Calculated properties

r²SCAN run on NbRh/Ge (111) stack finished: interfacial energy = 0.13 J/m²
r2SCAN+U+rVV10 shifted to the HSE06 gap run on HgMn4Br8 in R-3m, no. 166 finished: refractive index n (λ → ∞) = 1.83, high-frequency dielectric constant = 3.34, index of refraction at 589 nm = 1.88, long-wavelength Δn = 0.019, birefringence (λ = 589 nm) = 0.017, Abbe value = 23